{"compound": "KBaB₅O₉", "space_group": "P2₁/c", "system": "on the r2SCAN structure", "method": "r2SCAN with independent particles and HSE06's gap, where absorption reaches 1 per μm", "calculated optical bandgap (Eg^opt) [eV]": 7.21}